Na3InF6 (space group P21/c), gap: G0W0; G₀W₀@r2SCAN; minimum vertical gap from one-shot GW before the excitonic correction: 10.20 eV